Simulation summary

## CaAgLaGa (F-43m, no. 216)
DFT (PBEsol) results
volume of the conventional unit cell (Z = 4): 401.4 Å³
volume per atom: 25.09 Å³

## La2Pd3CuGa4 (P-4m2, no. 115)
r2SCAN meta-GGA results
volume of the conventional unit cell: 193.6 Å³
number of formula units Z: 1
volume per atom: 19.36 Å³